Simulation summary

Task: estimate the DFT-r2SCAN result for YRhSn in No. 189.
Answer: cell volume (Z = 3) 188.5 Å³

Task: estimate the DFT-HSE06 result for MnGeAs2 in I-42d.
Answer: unit cell volume (16 atoms) 383.7 Å³

Task: estimate the DFT-r2SCAN result for Pb2Mg6Se7S in No. 8.
Answer: cell volume 720.6 Å³ and number of formula units Z 2

Q: What does DFT-r2SCAN give for KNaGe2H6 in Pm?
A: The volume of the unit cell (10 atoms) is 156.1 Å³.

Task: estimate the PET-OMAD-S (machine-learned potential) result for zinc-blende CdS.
Answer: volume of the conventional unit cell (Z = 4) 197.9 Å³

Q: What does PET-OMat-S (machine-learned potential) give for Hf3Ta3Zr2V in No. 146?
A: The cell volume (hexagonal axes) is 542.9 Å³ and the number of atoms in the cell is 27.

Task: estimate the DFT-r2SCAN result for Mg2PbO4 in No. 12.
Answer: cell volume V (14 atoms) 169.9 Å³

Q: What does DFT-r2SCAN give for Ti3VNi12 in No. 123?
A: The cell volume (16 atoms) is 181.0 Å³.

Task: estimate the DFT-r2SCAN result for Ac3Pt4Si2 in C2/m.
Answer: unit cell volume 433.6 Å³ and number of formula units Z 2

Q: What does DFT-r2SCAN give for Pt4B in No. 51?
A: The unit-cell volume is 144.7 Å³ and the number of atoms in the cell is 10.

Q: What does MACE-MPA-0 (machine-learned potential) give for Na2Hf3Cl8 in No. 160?
A: The unit-cell volume (hexagonal axes) is 932.1 Å³ and the number of atoms in the cell is 39.

Task: estimate the r2SCAN+D4 result for C2Cl4N3P in No. 63.
Answer: volume of the conventional unit cell (40 atoms) 777.1 Å³

Q: What does SevenNet-0 (machine-learned potential) give for RuRh in No. 221?
A: The cell volume V is 28.07 Å³ and the number of atoms in the cell is 2.

Q: What does PET-OMat-S (machine-learned potential) give for rock-salt MgSe in No. 225?
A: The conventional cell volume (Z = 4) is 167.0 Å³.

Q: What does r2SCAN+rVV10 give for KGdZnSe3 in No. 63?
A: The unit cell volume (Z = 4) is 651.1 Å³ and the volume per atom is 27.13 Å³.

Q: What does DFT-PBE give for BaTiTe3 in No. 194?
A: The conventional cell volume (Z = 2) is 323.4 Å³.

Q: What does EAM (force field) give for CoPt in No. 38?
A: The volume of the conventional unit cell (Z = 6) is 152.5 Å³.

Q: What does DFT (LDA) give for Ca4Ag3AuSb4 in Imm2?
A: The cell volume (Z = 2) is 563.6 Å³ and the volume per atom is 23.48 Å³.

Q: What does HSE06+D3 give for K2HfI6 in No. 148?
A: The volume of the conventional unit cell (hexagonal axes) is 1151 Å³ and the number of formula units Z is 3.

Q: What does DFT-r2SCAN give for K3LiZr3S8 in No. 166?
A: The unit-cell volume (hexagonal axes, Z = 3) is 1094 Å³.

Task: estimate the DFT-r2SCAN result for Cs3NaAu4 in No. 217.
Answer: volume of the conventional unit cell 589.9 Å³ and number of atoms in the cell 16

Q: What does SevenNet-l3i5 (machine-learned potential) give for Ba4PBiO in I4mm?
A: The unit-cell volume (14 atoms) is 510.4 Å³.

Q: What does DFT-PBE give for TaHf2NbSi4 in No. 47?
A: The unit cell volume is 133.3 Å³, the number of atoms in the cell is 8 and the volume per atom is 16.66 Å³.

Task: estimate the TM result for CaLa2GeN in No. 123.
Answer: volume of the conventional unit cell 119.8 Å³ and number of formula units Z 1

Q: What does DFT-HSE06 give for Mg3ZrSn4I18 in No. 143?
A: The unit-cell volume (26 atoms) is 1128 Å³.

Q: What does r2SCAN+U give for Ba2MoO5 in No. 33?
A: The cell volume (Z = 4) is 495.0 Å³.

Q: What does DFT-r2SCAN give for NpSi3 in No. 221?
A: The volume of the conventional unit cell is 64.72 Å³ and the number of atoms in the cell is 4.

Task: estimate the DFT-r2SCAN result for LuMn5Bi6 in No. 12.
Answer: unit cell volume 613.9 Å³ and number of atoms in the cell 24

Task: estimate the DFT-r2SCAN result for In3GaAl2P6 in No. 21.
Answer: unit-cell volume 549.6 Å³, number of formula units Z 2 and volume per atom 22.90 Å³

Task: estimate the SevenNet-l3i5 (machine-learned potential) result for double perovskite Cs2CuBiCl6.
Answer: volume of the unit cell 1196 Å³ and number of formula units Z 4

Q: What does r2SCAN+rVV10 give for CsBi(IO3)4 in No. 9?
A: The cell volume V is 2432 Å³ and the number of atoms in the cell is 144.

Q: What does DFT-r2SCAN give for KMo3Si2O9 in No. 40?
A: The volume of the unit cell is 770.4 Å³ and the number of formula units Z is 4.